First-principles data

With DFT-PBEsol, we obtain for Au1 Na1 Te2 in C2/m an average Te-site bond length (2 nearest neighbors) of 2.676 Å.
With DFT-PBEsol, we obtain for Fe2 Na1 Te4 Tl1 in C2 an average Te-site bond length (2 nearest neighbors) of 2.491 Å.